Computed values

Calculations on CV2 in #164 with DFT (LDA) yield a conventional cell volume (Z = 1) of 31.05 Å³ and a volume per atom of 10.35 Å³.
With DFT-PBEsol, we obtain for V4InAlC2 in #187 a conventional cell volume of 98.74 Å³ and a number of atoms in the cell of 8.
Calculations on ZrTiSn2Te8 in #10 with DFT (LDA) yield a conventional cell volume of 347.1 Å³ and a number of atoms in the cell of 12.
Calculations on lithium gallium telluride in #33 with r2SCAN+D4 yield a conventional cell volume (16 atoms) of 474.7 Å³.